First-principles data

With r2SCAN, we obtain for Zr₃HfSc₂N₆ [No. 12] a plasma frequency of 6.33 eV, a rms Fermi velocity of 8.32 ×10⁵ m/s, a resistivity times mean free path of 10.7 ×10⁻¹⁶ Ω m², a lowest plasma frequency of 5.93 eV, a highest plasma frequency of 6.56 eV and a resistivity times mean free path along best axis of 10.1 ×10⁻¹⁶ Ω m².

Calculations on In₂MgBa₈ [No. 12] with r2SCAN yield a plasma frequency of 1.43 eV, a rms Fermi velocity of 2.34 ×10⁵ m/s, a resistivity times mean free path of 60.1 ×10⁻¹⁶ Ω m², a lowest plasma frequency of 1.10 eV, a highest plasma frequency of 1.87 eV and a resistivity times mean free path along best axis of 37.5 ×10⁻¹⁶ Ω m².